First-principles data

When AgYCaTe$_3$ (space group Cmcm) is calculated with r²SCAN, the lowest optical phonon at the zone centre (negative if imaginary) is 38.30 cm⁻¹.

When the 237Np Mössbauer spectrum of CsCuNpTe3 (space group Cmcm) is calculated with r2SCAN+rVV10, the isomer shift against NpAl2 (Np) is 7 mm/s.

We ran HSE06+D3(BJ) on Y$_2$H$_2$SeS$_3$ (space group Pm) (uniaxial [010] strain of +0.75%) and found that its computed smallest direct gap is 3.161 eV, its energy relative to the unstrained cell is 0.290 meV/atom and its uniaxial stress, positive in tension is 0.589 GPa.

When a neutral indium self-interstitial in ordered In$_{0.875}$Al$_{0.125}$As (space group R3m) (48-atom supercell, referenced to the pure elements) is calculated with r²SCAN, the formation energy is 2.73 eV.

When BaSF (space group C2/m) is calculated with r²SCAN, the strongest infrared line is 266 cm-1, the strongest infrared line's intensity is 153 km/mol, the total infrared intensity is 675 km/mol and the highest polar longitudinal frequency is 337 cm-1.

We ran r2SCAN+U+rVV10 shifted to the HSE06 gap on V2AtCl5 (space group Pm) and found that its computed onset above band gap is 0.03 eV, its onset of direct absorption at 10 per μm is 2.22 eV and its efficiency of an ideal solar cell 0.5 μm thick by direct absorption is 19.8 %.

When ordered SnTe$_{0.75}$S$_{0.25}$ (space group Pmn2$_1$) is calculated with HSE06, the computed least direct gap is 0.32 eV.

We ran r²SCAN on MgNbO3F (space group C2/m) and found that its electrons per atom (filled shells, Nb 4d) is 2.6, its band centre from the valence band top (filled shells, Nb 4d) is -2.74 eV, its electrons per atom (filled shells, O 2p) is 4.9, its band centre from the valence band top (filled shells, O 2p) is -1.50 eV, its electrons per atom (filled shells, F 2p) is 5.8 and its band centre from the valence band top (filled shells, F 2p) is -3.38 eV.

When R-3m NaLuS2(10-14) on Pm-3m SrZrO3(110) is calculated with r2SCAN+rVV10, the work of separation is 1.00 J/m², the shortest distance across is 2.08 Å and the interface dipole is 0.506 eV.

We ran r²SCAN on Al$_2$ZnGeN$_4$ (space group Pmn2$_1$) (temperature: 300) and found that its lattice thermal conductivity in its best direction at 300 K by the Boltzmann equation in r2SCAN is 76.79 W/(m K), its mean lattice thermal conductivity with one isotope of each element at 300 K by the Boltzmann equation in r2SCAN is 77.14 W/(m K), its share of the heat-carrying phonons' scattering that is by four-phonon collisions at 300 K by the Boltzmann equation in r2SCAN is 2.8 %, its free path beyond which half of the heat is carried at 300 K by the Boltzmann equation in r2SCAN is 621.4 nm, its lattice thermal conductivity along a at 300 K by the Boltzmann equation in r2SCAN is 75.80 W/(m K) and its lattice thermal conductivity along b at 300 K by the Boltzmann equation in r2SCAN is 64.01 W/(m K).

When the (010) surface of CsAgTe (space group Pmma) is calculated with r²SCAN, the surface energy is 0.20 J/m².

We ran r2SCAN+rVV10 on R-3m Sb(0001) on Fm-3m Rb2PbCl6(111) (remark: this method failed a lab check: work of separation) and found that its work of separation is 0.61 J/m².

When FeB-type ZrSi (temperature: 300 K) is calculated with r²SCAN, the median free path (heat carriers) is 120 nm, the median speed (heat carriers) is 3.9 km/s and the median lifetime (heat carriers) is 27 ps.

We ran r2SCAN+rVV10 on C$_{17}$H$_{14}$O$_6$ (space group P$\bar{1}$) and found that its nearest neighbours (H–O) is 0.98 Å, its nearest neighbours (C–H) is 1.08 Å, its nearest neighbours (C–O) is 1.26 Å and its nearest neighbours (C–C) is 1.36 Å.

When wurtzite GaN (space group P6$_3$mc) (+2% isotropic strain within the (11$\bar{2}$0) plane) is calculated with AM05, the energy relative to the unstrained cell is 10.36 meV/atom and the mean in-plane stress, positive in tension is 7.486 GPa.

We ran r²SCAN on Sn$_3$Pt$_2$NiSc$_3$ (space group P$\bar{6}$2m) and found that its mean Bader basin volume (Sc) is 11.0 Å³, its mean Bader basin volume (Ni) is 15.8 Å³, its mean Bader basin volume (Pt) is 26.8 Å³ and its mean Bader basin volume (Sn) is 21.9 Å³.